compound & space group & functional & result & experimental value \\
\hline
Ca1 Mg1 Sn1 & P21/m & r²SCAN shifted to the HSE06 gap & n_∞ 4.29; electronic contribution to the dielectric constant 18.4; index of refraction n for 589 nm light 4.99; birefringence in the long-wavelength limit 0.268; optical birefringence at 589 nm 0.342; E_onset (direct absorption, α = 1/μm) 0.97 eV & - \\
C12H16N2O4S & C2 & r²SCAN+rVV10 shifted to the HSE06 gap & n_∞ 1.69; electronic contribution to the dielectric constant 2.87; index of refraction n for 589 nm light 1.72; birefringence in the long-wavelength limit 0.216; optical birefringence at 589 nm 0.239; Abbe no. 31 & - \\
Br6 Ce1 Fr2 Na1 & Fm-3m & r²SCAN+U shifted to the HSE06 gap & n_∞ 1.65; electronic contribution to the dielectric constant 2.71; index of refraction n for 589 nm light 1.66; Abbe no. 52; E_onset (direct absorption, α = 1/μm) 6.13 eV; theoretical energy difference ΔE (absorption onset minus band gap) 1.32 eV & - \\
Al2 Co1 O4 & Fd-3m & r²SCAN+U shifted to the HSE06 gap & n_∞ 1.77; electronic contribution to the dielectric constant 3.13; index of refraction n for 589 nm light 1.79; Abbe no. 58; E_onset (direct absorption, α = 1/μm) 5.31 eV; theoretical energy difference ΔE (absorption onset minus band gap) 0.21 eV & refractive index = 1.815 (spinel) \\